Simulation summary

formula  space group  functional  result
NiSn  Pnma  DFT-LDA  unit cell volume 126.3 Å³; number of atoms in the cell 8
TiNi2Cu  Pmmn  r2SCAN+rVV10  cell volume (Z = 2) 93.44 Å³
YNi2Sb2  P4/nmm  r2SCAN meta-GGA  unit cell volume (10 atoms) 191.9 Å³
AuIn3  C2/m  DFT (PBEsol)  cell volume V 188.6 Å³; number of formula units Z 2; volume per atom 23.58 Å³